Ba1 Ga2 Se4 [Cccm, orthorhombic], gallium on the selenium site, 8k site at (0.25, 0.25, 0.16); r2SCAN+rVV10 with HSE06 band edges (remark: further charges may be stable); unpaired electron number in the q = +3 state 0.00; unpaired electron number in the q = +2 state 1; unpaired electron number in the q = +1 state 0.00; unpaired electron number in the q = 0 state 1; unpaired electron number in the q = -1 state 0.00
As3 P1 Sn2 Zn2 [C2, monoclinic], missing phosphorus atom; r2SCAN+rVV10 with HSE06 band edges (remark: further charges may be stable); unpaired electron number in the q = 0 state 1; unpaired electron number in the q = -1 state 0.00